Task: estimate the r2SCAN+rVV10 result for BaSrMgPd in #160.
Answer: energy of formation -0.31 eV/atom

Q: What does r2SCAN meta-GGA give for In2Ga2PSb3 in P3m1?
A: The energy of formation is -0.23 eV/atom.

Task: estimate the DFT (PBEsol) result for KCuSe in P63/mmc.
Answer: energy of formation -0.67 eV/atom

Task: estimate the r2SCAN meta-GGA result for LuAgOTe in #129.
Answer: energy of formation -1.95 eV/atom